Calculated properties

CrMg2Mn2O8 in Pmn2_1 by PBE+U (remark: another spin order may be lower) => magnetic moment 8.00 μB per formula unit
LaZnSi in I41md by r2SCAN => magnetic moment 0.29 μB per formula unit
Cd3CuO8Zn4 in Cm by HSE06 (remark: another spin order may be lower) => magnetic moment 1.00 μB per formula unit
O7SrV4 in C2/c by r2SCAN (remark: another spin order may be lower) => magnetic moment 7.99 μB per formula unit
Mg4Cd2Pb3 in Immm by r2SCAN => magnetic moment 0.00 μB per formula unit
BeMnO7V in P2_1 by PBE => magnetic moment 0.00 μB per formula unit
CaCoCr3O8 in R-3m by r2SCAN (remark: another spin order may be lower) => magnetic moment 6.99 μB per formula unit
CuTaW3O12 in P-1 by HSE06 => magnetic moment 0.00 μB per formula unit
Gd15O24Ti in C2 by r2SCAN (remark: the magnetic order is undecided) => magnetic moment 20.0 μB per formula unit
Cu2NiSi in I-4m2 by r2SCAN => magnetic moment 0.00 μB per formula unit
Mg2SiTe4 in I-4 by r²SCAN+rVV10 => magnetic moment 0.00 μB per formula unit
PZr3 in P4_2/n by r2SCAN => magnetic moment 0.00 μB per formula unit